Calculated properties

Compound, Symmetry, System, Functional, "Logarithmic average phonon frequency ω_log in r2SCAN, including any spin-orbit correction [meV]", "r2SCAN London penetration depth λL in the clean limit, including any SOC correction [nm]", "r2SCAN superconducting coherence length in the clean limit, including any spin-orbit correction [nm]", "Relative width of the superconducting gap distribution on the Fermi surface in r2SCAN, with any spin-orbit coupling correction [%]", "Electron–phonon coupling constant times mean square phonon energy (r2SCAN, including any spin–orbit correction) [meV²]"
Mg3B4O, R-3m, spin-orbit: if heavy, DFT (r2SCAN), 59.2, 54, 37, 161, 2851